DFT results

* Sr2Pt4ZnAs3 (space group P-4m2): r2SCAN meta-GGA colour CIELAB (L*) 76, colour CIELAB (a*) -6, colour CIELAB (b*) 8, colour CIELAB (C*) 10
* Cu8SrP4 (space group No. 87): r2SCAN meta-GGA colour CIELAB (L*) 70, colour CIELAB (a*) -3, colour CIELAB (b*) -1, colour CIELAB (C*) 3
* Zr3Mg4 (space group No. 139): r2SCAN meta-GGA colour CIELAB (L*) 81, colour CIELAB (a*) 2, colour CIELAB (b*) 2, colour CIELAB (C*) 3
* CdEu3O (space group No. 221): r²SCAN+rVV10 colour CIELAB (L*) 70, colour CIELAB (a*) -2, colour CIELAB (b*) 1, colour CIELAB (C*) 2